First-principles data

hybrid DFT (HSE06) gives Sr<sub>3</sub>CdIn<sub>6</sub>O<sub>12</sub>Te (R3m) (remark: doubtful: it includes the strain energy of another functional's geometry) a ΔE<sub>mix</sub> vs. I-43m Sr<sub>4</sub>In<sub>6</sub>O<sub>12</sub>Te and I-43m Cd<sub>4</sub>In<sub>6</sub>O<sub>12</sub>Te of -0.047 meV atom⁻¹.